Calculated properties

tetragonal V<sub>2</sub>YLaO<sub>8</sub> in #119 | DFT (r2SCAN) | hole effective mass in the ab plane: 2.4 m₀ | m<sub>h</sub>* along c: 4.5 m₀
Co2Al2Si in P-3m1 | DFT (r2SCAN) | calculated energy band gap: 0.00 eV
Cs3K2PuF9 in P-3m1 | DFT (r2SCAN) | electron density-of-states effective mass: 21 m₀ | 300 K effective density of conduction-band states N<sub>C</sub>: 2.4e+21 per cm³ | energy separation to the next conduction band of the same spin: 0.65 eV | energy distance to the bottom of the conduction band of opposite spin: 0.95 eV | DOS effective mass m*<sub>DOS</sub> (holes): 22 m₀ | effective density of states at the valence band edge at room temperature: 2.6e+21 per cm³
CsAsIF3 in C2/m | r2SCAN+SOC | VB spin splitting: 0.00 meV | spin-splitting coefficient α<sub>VB</sub>: 0.00 eV Å | spin splitting Δ<sub>CB</sub>: 0.00 meV | linear spin-splitting coefficient of the conduction band: 0.00 eV Å